First-principles data

crystal & space group & method & ΔE_Cl (RPBE) [eV] \\
\hline
(10-11)-oriented NiLaGe surface & P-6m2, no. 187 & RPBE & -2.24 \\